## Ba1 Pt1 Sr1 [R3m]
r2SCAN+rVV10 results
unit-cell volume (hexagonal axes): 369.9 Å³
number of atoms in the cell: 9
volume per atom: 41.10 Å³

## N5 Nb2 Ta2 Zr1 [I4/mmm]
PBEsol results
unit-cell volume: 215.6 Å³
number of formula units Z: 2

## Mg2 O3 V1 [C2/m]
r2SCAN+U results
unit-cell volume (24 atoms): 229.2 Å³

## Mg10AlBi [C2]
SevenNet-0 (machine-learned potential) results
unit-cell volume: 551.8 Å³
number of atoms in the cell: 24

## AgTeF6 [Fm-3m]
MS1 results
unit-cell volume: 642.2 Å³
number of formula units Z: 4

## Bi2 Mn1 Sc3 Zr3 [P-62m]
r2SCAN results
unit-cell volume (9 atoms): 211.0 Å³
volume per atom: 23.45 Å³

## Ba3 Mo1 N3 [Cmcm]
PBEsol results
unit-cell volume (Z = 4): 608.4 Å³

## Cs1 O3 V1 [Pbcm]
LAK results
unit-cell volume: 386.0 Å³
number of atoms in the cell: 20
volume per atom: 19.30 Å³

## Al1 S6 Sc1 Y2 [R3]
r2SCAN+D3(BJ) results
unit-cell volume (hexagonal axes): 645.4 Å³
number of formula units Z: 3

## Al2 S1 Te1 [R-3m]
PET-OMat-S (machine-learned potential) results
unit-cell volume (hexagonal axes): 255.3 Å³
number of formula units Z: 3

## BaMg3SiN4 [Cm]
r2SCANh results
unit-cell volume (Z = 2): 234.4 Å³

## B1 C1 Ni4 Sc2 Si2 [Amm2]
PBEsol results
unit-cell volume (Z = 2): 227.8 Å³